Computed values

Ni$_{3}$GaTe$_{2}$ (space group P6$_{3}$/mmc) by r²SCAN+rVV10 → reflectance at 450 nm 49 %, reflectance at 550 nm 45 %, reflectance at 633 nm 43 %, reflectance at 650 nm 41 %
Sr$_{3}$Ag$_{4}$Zn$_{4}$ (space group Immm) by r2SCAN meta-GGA → interband part of Im ε(ω) at a photon energy of 3 eV 3.4, interband part of Im ε(ω) at a photon energy of 5 eV 2.8
MgIn$_{6}$Br$_{8}$ (space group R$\bar{3}$) by r²SCAN+rVV10 → mean Bader atomic volume of magnesium 5.9 Å^3, mean Bader atomic volume of indium 31.6 Å^3, mean Bader atomic volume of bromine 36.2 Å^3
delta-Al(OH)$_{3}$ by r2SCAN meta-GGA → frequency of the most intense Raman mode 3226 1/cm, strongest Raman peak area as % of total spectral area 41, Raman efficiency of the strongest peak 110 ×10⁻⁹ per cm per sr, differential Raman cross section per unit volume summed over all lines 270 ×10⁻⁹ per cm per sr, mean ε$_{∞}$ 2.70
Ti$_{2}$Ag$_{5}$ (space group I4/mmm) by r2SCAN meta-GGA → ρ 8.77 g/cm^3, energy relative to the most stable decomposition products 4 meV per atom, atomisation energy per atom 3.41 eV atom⁻¹, electronic density of states at the Fermi level N(E$_{F}$) 0.31 per eV per atom
TiCoSn (space group Pnma) by r2SCAN meta-GGA → log-log slope of magnetic moment versus volume 1.48, bulk modulus under hydrostatic loading 106 GPa
BiNbO4 (space group Pnna), neutral Bi vacancy, Bi-rich by r2SCAN meta-GGA → ΔE$_{f}$ without atomic relaxation 9.40 eV, total magnetic moment change ΔM 1 μB
Zr$_{2}$PtGe$_{2}$ (space group C2/m), (100)-oriented surface, film 8.9 angstroms in thickness by vdW-DF-cx → workfunction 3.78 eV
Hf$_{2}$Ta$_{2}$C$_{3}$ (space group C2/m) by r2SCAN meta-GGA → calculated band gap including spin-orbit coupling 0.00 eV
C$_{26}$H$_{10}$F$_{2}$N$_{4}$S$_{2}$ (space group P$\bar{1}$) by r²SCAN+rVV10 → ∂E$_{g}$/∂p -2.3 meV/GPa, calculated derivative of the band gap with respect to ln V 0.03 eV, calculated V(∂E$_{g}$^dir/∂V) -0.09 eV, bulk modulus under hydrostatic loading 13.8 GPa
Bi$_{12}$SiO$_{20}$ (110)/ScAlN$_{2}$ (110) [wurtzite (10-10)] by r²SCAN+rVV10 with HSE06 band edges → valence band offset ΔE$_{v}$ (positive if lower in the substrate) -0.63 eV
Sc$_{2}$BrCl$_{3}$ (space group C2/m) by r²SCAN+rVV10 → bromine electric field gradient (V$_{zz}$) 4.41 ×10²¹ V/m², η$_{Q}$(Br) 0.34, magnitude of e²qQ/h at the Br site 32.9 MHz, frequency of the uppermost Br NQR line 16.8 MHz
Heusler Ni$_{2}$MnGe by r2SCAN meta-GGA → average Bader charge of Ni -0.31 e, average Bader charge of Mn 0.72 e, average Bader charge of Ge -0.11 e
Zn$_{4}$Te$_{3}$Se (space group P$\bar{4}$3m), zinc vacancy defect ($\mathrm{Vac_{Zn}}$) by r²SCAN+rVV10 with HSE06 band edges → unpaired-spin count for q = -1 1, unpaired-spin count for q = -2 0.00
antiperovskite Mn3RhN (space group Pm-3m) by r2SCAN meta-GGA → nitrogen electric field gradient (V$_{zz}$) -0.07 ×10²¹ V/m², η$_{Q}$(N) 0.00, magnitude of e²qQ/h at the N site 0.035 MHz, frequency of the uppermost N NQR line 0.026 MHz
Sc0.233Zr0.767Si (space group Cmcm), random alloy by r2SCAN meta-GGA → mean nearest-neighbour Sc–Si distance 2.80 Å, mean nearest-neighbour Zr–Si distance 2.80 Å
Pt$_{3}$Ag$_{4}$ (space group C2/m) by r2SCAN meta-GGA → calculated E$_{g}$ 0.00 eV
TcCl$_{4}$ (space group Pbca) by r²SCAN+rVV10 → number of 4d electrons per technetium atom in filled states 5.2, VBM-referenced center of mass of the occupied Tc 4d partial DOS -3.03 eV, number of 3p electrons per chlorine atom in filled states 5.3, VBM-referenced center of mass of the occupied Cl 3p partial DOS -2.69 eV
Ra$_{2}$CrN$_{3}$ (space group P$\bar{1}$) by r2SCAN meta-GGA → total magnetic moment per atom 0.00 μB per atom
MgAg$_{3}$Zn$_{2}$ (space group P4/mmm) by r2SCAN meta-GGA → interband part of Im ε(ω) at a photon energy of 0.5 eV 76, interband part of Im ε(ω) at a photon energy of 0.75 eV 24, interband part of Im ε(ω) at a photon energy of 1 eV 9.0, interband part of Im ε(ω) at a photon energy of 1.25 eV 4.4, interband part of Im ε(ω) at a photon energy of 1.5 eV 3.3, interband part of Im ε(ω) at a photon energy of 2 eV 4.9
SrCuMnGe$_{2}$ (space group I$\bar{4}$m2) by DFT-LDA → cell volume per atom 17.6 Å3/atom
Ba4MgZn3Ge4 (space group I-42m) by HSE06 hybrid DFT → calculated E$_{g}$ 0.00 eV
BaZnO$_{2}$ (space group Cmcm) by r2SCAN meta-GGA → root mean square displacement (RMSD) of O along the crystallographic a axis at 298 K 0.090 Å, root-mean-square displacement of oxygen atoms along b at 298 K 0.091 Å, root-mean-square displacement of oxygen along the c axis at 298 K 0.107 Å
CsCl-type LaIn (space group Pm-3m) by r2SCAN meta-GGA → ε$_{1}$ at 633 nm -1.9, imaginary dielectric function ε$_{2}$(633 nm) 21
HfTiN$_{2}$ (space group P6$_{3}$/mmc) by r2SCAN meta-GGA → bulk resistivity times mean free path along the axis where the product is largest 248 ×10⁻¹⁶ Ω m²
LaLu2TaO7 (space group Cmcm), +1.5% biaxial strain in the (001) plane by HSE06+BSE (remark: doubtful) → E$_{B}$ of the lowest-lying direct exciton 0.626 eV
Y7Ir2S2 (space group Imm2) by r2SCAN meta-GGA → electronic density of states N(E$_{F}$) with SO coupling 0.51 per eV per atom, cohesive energy including spin-orbit coupling 5.49 eV atom⁻¹
Pb$_{5}$HgSe$_{3}$Te$_{3}$ (space group P3m1) by DFT (PBEsol) → cell volume per atom 29.6 Å3/atom
CrVO4-type InPO$_{4}$ by r2SCAN meta-GGA → percentage change in lattice constant a for a volume change of 1% 0.10, percent change in lattice parameter b per 1% change in volume 0.53, per cent change in c-axis length for a unit-cell volume change of 1 per cent 0.37
Y2S3 (space group R-3c) by DD-r²SCANH → calculated E$_{g}$ 3.99 eV [experimental value: Y2S3 (monoclinic, P21/m): band gap 2.58 eV]
K$_{3}$SbSeS$_{3}$ (space group R3c) by r²SCAN+rVV10 → average Bader charge of K 0.82 e, average Bader charge of Sb 1.52 e, average Bader charge of Se -0.90 e, average Bader charge of S -1.02 e
BaMgRhIn$_{3}$ (space group Pmma) by r2SCAN meta-GGA → shortest Mg–Rh distance 2.60 Å, shortest Rh–In distance 2.81 Å, shortest Ba–Rh distance 3.32 Å